Laboratory data

CeCu2Si2 (approximate) by measurement -> Sommerfeld coefficient 1000 mJ/(mol K²)